Calculated properties

r2SCAN+rVV10, calibrated run on Gd₂SnO₂Cl₄ (space group P4mm) finished: IS (119Sn) = 4.00 mm/s